Crystal & Space group & Theory & Remark & Result & measured \\
\hline
Br6 Fe2 I2 Li1 & P-1 & r2SCAN+U+rVV10 & - & E_hull 138 meV atom⁻¹; ρ 3.78 g/cm^3; formation energy E_f calculated with spin–orbit coupling (SOC) -0.649 eV/atom & - \\
Ca5 Mg1 & C2/m & r²SCAN & - & E_hull 29 meV atom⁻¹; energy of cohesion 2.02 eV/atom; ρ 1.58 g/cm^3 & - \\
C1 Dy1 F2 Ho1 & P3m1 & r²SCAN & 4f levels left out & E_hull 0.0 meV atom⁻¹; ρ 8.69 g/cm^3 & - \\
Hf1 Mn1 O6 Y2 & P21/c & r2SCAN+U & - & E_hull 42 meV atom⁻¹; ρ 6.68 g/cm^3; formation energy E_f calculated with spin–orbit coupling (SOC) -3.524 eV/atom & - \\
Fr5O6At & C2/m & r2SCAN+rVV10 & - & E_hull 0.0 meV atom⁻¹; ρ 7.97 g/cm^3; formation energy E_f calculated with spin–orbit coupling (SOC) -1.154 eV/atom & - \\
CsHI6 & P-1 & r2SCAN+rVV10 & - & E_hull 59 meV atom⁻¹; energy of cohesion 1.90 eV/atom; ρ 4.09 g/cm^3; formation energy E_f calculated with spin–orbit coupling (SOC) -0.415 eV/atom & - \\
Ge1 O1 & Pca21 & r2SCAN+rVV10 & - & E_hull 170 meV atom⁻¹; energy of cohesion 4.71 eV/atom; ρ 4.67 g/cm^3 & - \\
B4 Mo1 Y1 & Pbam & r²SCAN & - & E_hull 0.0 meV atom⁻¹; energy of cohesion 6.43 eV/atom; ρ 5.96 g/cm^3 & - \\
Al2 Cl8 Co1 & C2/c & r2SCAN+U+rVV10 & - & E_hull 28 meV atom⁻¹; ρ 2.42 g/cm^3 & - \\
Mg2FeO2(BO3) ludwigite & - & r2SCAN+U & - & E_hull 0.0 meV atom⁻¹; ρ 3.78 g/cm^3 & density = 3.8 g/cm³ (ludwigite, specific gravity) \\
Au3 Cs1 S2 & P-3m1 & r2SCAN+rVV10 & - & E_hull 0.0 meV atom⁻¹; energy of cohesion 3.58 eV/atom; ρ 7.84 g/cm^3; formation energy E_f calculated with spin–orbit coupling (SOC) -0.498 eV/atom & - \\
Ag2 Ge1 O4 Sr1 & I222 & r²SCAN & - & E_hull 81 meV atom⁻¹; energy of cohesion 4.40 eV/atom; ρ 6.22 g/cm^3 & - \\
K2 Mg2 Nb4 O13 & C2/m & r²SCAN & - & E_hull 12 meV atom⁻¹; energy of cohesion 6.11 eV/atom; ρ 4.06 g/cm^3 & - \\
C15H18O4 & P21 & r2SCAN+rVV10 & - & E_hull 163 meV atom⁻¹; energy of cohesion 4.84 eV/atom; ρ 1.33 g/cm^3 & - \\